Computed values

Formula & Symmetry & Theory & Result \\
\hline
orthorhombic Mn₄Cu₃Al & Immm, orthorhombic & mBEEF & density of electronic states g(E) within roughly 0.2 eV on either side of the Fermi level 0.653 states/eV per atom \\
orthorhombic TiHg & Pmma, orthorhombic & optB86b-vdW & density of electronic states g(E) within roughly 0.2 eV on either side of the Fermi level 0.911 states/eV per atom; mean magnitude of the group velocity on the Fermi surface 2.767 10⁵ m/s; spin polarisation near the Fermi level -15.60 %; largest on-site spin moment 0.884 Bohr magnetons \\